Computed values

## Sc₃Ni₈Sb (space group #160)
r2SCAN results
V_zz(Sb): -1.11 ×10²¹ V/m²
asymmetry parameter η of the Sb EFG tensor: 0.00
absolute value of the nuclear quadrupole coupling constant of antimony: 14.5 MHz
highest Sb NQR frequency: 4.35 MHz

## CsPb₂ScBr₈ (space group #2)
r2SCAN+rVV10 results
V_zz(Cs): -3.86 ×10²¹ V/m²
asymmetry parameter η of the Cs EFG tensor: 0.77
absolute value of the nuclear quadrupole coupling constant of cesium: 0.320 MHz
highest Cs NQR frequency: 0.064 MHz
V_zz(Pb): -10.6 ×10²¹ V/m²
asymmetry parameter η of the Pb EFG tensor: 0.60

## TiGeSe (space group #129)
r2SCAN results
V_zz(Ti): -2.46 ×10²¹ V/m²
asymmetry parameter η of the Ti EFG tensor: 0.00
absolute value of the nuclear quadrupole coupling constant of titanium: 14.7 MHz
highest Ti NQR frequency: 3.15 MHz
V_zz(Ge): -11.2 ×10²¹ V/m²
asymmetry parameter η of the Ge EFG tensor: 0.00

## RbAmSe₄ (space group #125)
r2SCAN+rVV10 results
V_zz(Rb): -3.74 ×10²¹ V/m²
asymmetry parameter η of the Rb EFG tensor: 0.00
absolute value of the nuclear quadrupole coupling constant of rubidium: 12.1 MHz
highest Rb NQR frequency: 6.04 MHz
V_zz(Se): 51.4 ×10²¹ V/m²
asymmetry parameter η of the Se EFG tensor: 0.29

## V₂W₅Cr (space group #55)
r2SCAN results
V_zz(V): 0.82 ×10²¹ V/m²
asymmetry parameter η of the V EFG tensor: 0.81
absolute value of the nuclear quadrupole coupling constant of vanadium: 1.03 MHz
highest V NQR frequency: 0.205 MHz
V_zz(Cr): -1.20 ×10²¹ V/m²
asymmetry parameter η of the Cr EFG tensor: 0.55

## double perovskite Sr₂ScTaO₆ (space group #14)
r2SCAN results
V_zz(Sr): -3.84 ×10²¹ V/m²
asymmetry parameter η of the Sr EFG tensor: 0.54
absolute value of the nuclear quadrupole coupling constant of strontium: 28.3 MHz
highest Sr NQR frequency: 4.61 MHz
V_zz(Sc): 0.33 ×10²¹ V/m²
asymmetry parameter η of the Sc EFG tensor: 0.61

## Ta₄C₂N (space group #166)
r2SCAN results
V_zz(C): 0.24 ×10²¹ V/m²
asymmetry parameter η of the C EFG tensor: 0.00
V_zz(N): -0.39 ×10²¹ V/m²
asymmetry parameter η of the N EFG tensor: 0.00
absolute value of the nuclear quadrupole coupling constant of nitrogen: 0.191 MHz
highest N NQR frequency: 0.143 MHz

## BaSr₂MgSi₂O₈ (space group #164)
r2SCAN results
V_zz(Ba): -13.3 ×10²¹ V/m²
asymmetry parameter η of the Ba EFG tensor: 0.00
absolute value of the nuclear quadrupole coupling constant of barium: 76.0 MHz
highest Ba NQR frequency: 38.0 MHz
V_zz(Sr): -3.74 ×10²¹ V/m²
asymmetry parameter η of the Sr EFG tensor: 0.00

## Ti₅NbGa₃ (space group #193)
r2SCAN results
V_zz(Nb): 2.51 ×10²¹ V/m²
asymmetry parameter η of the Nb EFG tensor: 0.00
absolute value of the nuclear quadrupole coupling constant of niobium: 19.4 MHz
highest Nb NQR frequency: 3.24 MHz
V_zz(Ga): 2.24 ×10²¹ V/m²
asymmetry parameter η of the Ga EFG tensor: 0.26

## CmSbSe (space group #129)
r2SCAN+rVV10 results
V_zz(Sb): -41.6 ×10²¹ V/m²
asymmetry parameter η of the Sb EFG tensor: 0.00
absolute value of the nuclear quadrupole coupling constant of antimony: 546 MHz
highest Sb NQR frequency: 164 MHz
V_zz(Se): -5.59 ×10²¹ V/m²
asymmetry parameter η of the Se EFG tensor: 0.02

## TiNi₄Zn₃ (space group #51)
r2SCAN results
V_zz(Ti): -0.71 ×10²¹ V/m²
asymmetry parameter η of the Ti EFG tensor: 0.01
absolute value of the nuclear quadrupole coupling constant of titanium: 4.26 MHz
highest Ti NQR frequency: 0.913 MHz

## Fr₂MoO₂S₂ (space group #15)
r2SCAN+rVV10 results
V_zz(O): -1.82 ×10²¹ V/m²
asymmetry parameter η of the O EFG tensor: 0.09
absolute value of the nuclear quadrupole coupling constant of oxygen: 1.13 MHz
highest O NQR frequency: 0.338 MHz
V_zz(S): 3.22 ×10²¹ V/m²
asymmetry parameter η of the S EFG tensor: 0.81

## CaRu2SiP (space group I4mm)
r2SCAN results
V_zz(Ca): -3.01 ×10²¹ V/m²
asymmetry parameter η of the Ca EFG tensor: 0.00
absolute value of the nuclear quadrupole coupling constant of calcium: 2.97 MHz
highest Ca NQR frequency: 0.636 MHz
V_zz(Ru): 5.27 ×10²¹ V/m²
asymmetry parameter η of the Ru EFG tensor: 0.25

## SrMg₂In₂ (space group #129)
r2SCAN results
V_zz(Sr): 2.33 ×10²¹ V/m²
asymmetry parameter η of the Sr EFG tensor: 0.00
absolute value of the nuclear quadrupole coupling constant of strontium: 17.2 MHz
highest Sr NQR frequency: 2.86 MHz

## Zr2Zn2Ga (space group C2/m)
r2SCAN results
V_zz(Ga): 5.03 ×10²¹ V/m²
asymmetry parameter η of the Ga EFG tensor: 0.34
absolute value of the nuclear quadrupole coupling constant of gallium: 20.8 MHz
highest Ga NQR frequency: 10.6 MHz

## YMg₅Au₂ (space group #71)
r2SCAN results
V_zz(Y): 8.89 ×10²¹ V/m²
asymmetry parameter η of the Y EFG tensor: 0.03

## Ni2IrSn4 (space group C2/m)
r2SCAN results
V_zz(Ni): 2.86 ×10²¹ V/m²
asymmetry parameter η of the Ni EFG tensor: 0.08
absolute value of the nuclear quadrupole coupling constant of nickel: 11.2 MHz
highest Ni NQR frequency: 5.61 MHz

## Nd3Se4 (space group I-43d)
r2SCAN+rVV10 results
V_zz(Se): 3.20 ×10²¹ V/m²
asymmetry parameter η of the Se EFG tensor: 0.00

## Zr₂PdZn₂ (space group #12)
r2SCAN results
V_zz(Pd): 9.81 ×10²¹ V/m²
asymmetry parameter η of the Pd EFG tensor: 0.12
absolute value of the nuclear quadrupole coupling constant of palladium: 157 MHz
highest Pd NQR frequency: 46.8 MHz

## KCdPdF₆ (space group #74)
r2SCAN results
V_zz(K): -1.35 ×10²¹ V/m²
asymmetry parameter η of the K EFG tensor: 0.46
absolute value of the nuclear quadrupole coupling constant of potassium: 1.97 MHz
highest K NQR frequency: 1.02 MHz
V_zz(Cd): -12.6 ×10²¹ V/m²
asymmetry parameter η of the Cd EFG tensor: 0.19

## Pd₃PtB (space group #74)
r2SCAN results
V_zz(B): 0.47 ×10²¹ V/m²
asymmetry parameter η of the B EFG tensor: 0.86
absolute value of the nuclear quadrupole coupling constant of boron: 0.465 MHz
highest B NQR frequency: 0.259 MHz

## NaTbIn₂Cl₆ (space group #14)
r2SCAN+rVV10 results
V_zz(Na): 0.137 ×10²¹ V/m²
asymmetry parameter η of the Na EFG tensor: 0.83
absolute value of the nuclear quadrupole coupling constant of sodium: 0.345 MHz
highest Na NQR frequency: 0.191 MHz
V_zz(In): -1.34 ×10²¹ V/m²
asymmetry parameter η of the In EFG tensor: 0.12

## Ba₂CrAmO₆ (space group #225)
r2SCAN+U results
V_zz(Ba): 0.00 ×10²¹ V/m²
V_zz(Cr): 0.00 ×10²¹ V/m²
V_zz(Am): 0.00 ×10²¹ V/m²
V_zz(O): 5.87 ×10²¹ V/m²
asymmetry parameter η of the O EFG tensor: 0.00
absolute value of the nuclear quadrupole coupling constant of oxygen: 3.64 MHz

## α-CaAlF5 (space group C2/c)
r2SCAN results
V_zz(Ca): -2.23 ×10²¹ V/m²
asymmetry parameter η of the Ca EFG tensor: 0.73
absolute value of the nuclear quadrupole coupling constant of calcium: 2.20 MHz
highest Ca NQR frequency: 0.445 MHz
V_zz(Al): 2.37 ×10²¹ V/m²
asymmetry parameter η of the Al EFG tensor: 0.90

## CsTl₂MoBr₆ (space group #14)
r2SCAN+U+rVV10 results
V_zz(Cs): -6.85 ×10²¹ V/m²
asymmetry parameter η of the Cs EFG tensor: 0.88
absolute value of the nuclear quadrupole coupling constant of cesium: 0.568 MHz
highest Cs NQR frequency: 0.112 MHz
V_zz(Tl): 4.21 ×10²¹ V/m²
asymmetry parameter η of the Tl EFG tensor: 0.77

## FeNiP (space group I-4m2)
r2SCAN results
V_zz(Fe): -1.96 ×10²¹ V/m²
asymmetry parameter η of the Fe EFG tensor: 0.00
V_zz(Ni): 1.01 ×10²¹ V/m²
asymmetry parameter η of the Ni EFG tensor: 0.00
absolute value of the nuclear quadrupole coupling constant of nickel: 3.96 MHz
highest Ni NQR frequency: 1.98 MHz

## RbFeZrSe₃ (space group #11)
r2SCAN+rVV10 results
V_zz(Zr): 1.82 ×10²¹ V/m²
asymmetry parameter η of the Zr EFG tensor: 0.33
absolute value of the nuclear quadrupole coupling constant of zirconium: 7.74 MHz
highest Zr NQR frequency: 2.28 MHz

## Ti₇Zn₂In₃ (space group #69)
r2SCAN results
V_zz(Zn): -4.70 ×10²¹ V/m²
asymmetry parameter η of the Zn EFG tensor: 0.80
absolute value of the nuclear quadrupole coupling constant of zinc: 13.9 MHz
highest Zn NQR frequency: 3.79 MHz

## Mn₅P₄ (space group #87)
r2SCAN results
V_zz(P): -1.88 ×10²¹ V/m²
asymmetry parameter η of the P EFG tensor: 0.47

## Tm₂Pd₂In (space group #127)
r2SCAN results
V_zz(Pd): 12.3 ×10²¹ V/m²
asymmetry parameter η of the Pd EFG tensor: 0.22
absolute value of the nuclear quadrupole coupling constant of palladium: 196 MHz
highest Pd NQR frequency: 58.1 MHz
V_zz(In): 9.91 ×10²¹ V/m²
asymmetry parameter η of the In EFG tensor: 0.00

## CuAuIn (space group Imma)
r2SCAN results
V_zz(Cu): -5.75 ×10²¹ V/m²
asymmetry parameter η of the Cu EFG tensor: 0.31
absolute value of the nuclear quadrupole coupling constant of copper: 30.6 MHz
highest Cu NQR frequency: 15.5 MHz
V_zz(In): -1.85 ×10²¹ V/m²

## Na3Mn2TiSe6 (space group C2/m)
r2SCAN results
V_zz(Mn): 0.34 ×10²¹ V/m²
asymmetry parameter η of the Mn EFG tensor: 0.68
absolute value of the nuclear quadrupole coupling constant of manganese: 2.69 MHz
highest Mn NQR frequency: 0.750 MHz
V_zz(Ti): -0.93 ×10²¹ V/m²
asymmetry parameter η of the Ti EFG tensor: 0.13